{"compound": "ordered Zn0.5Cd0.5Sn0.5Ge0.5As2", "space_group": "P1", "method": "DFT-r2SCAN", "mean Sn–neighbor distance (4 nearest neighbors) [Å]": 2.617}